DFT results

HSE06+SOC predicts that In0.25Al0.3125Ga0.4375P/In0.4375Al0.5625P on GaAs(001) has a hole barrier from the first layer into the second layer of 0.255 eV, a calculated band gap of the first layer of 1.984 eV and a calculated band gap of the second layer of 2.177 eV. a dielectric-dependent hybrid+SOC predicts that Sr0.5Pb0.5SnO3/LaScO3 on LaScO3(001) has a hole barrier from the first layer into the second layer of 0.461 eV, a calculated band gap of the first layer of 3.302 eV and a calculated band gap of the second layer of 6.168 eV.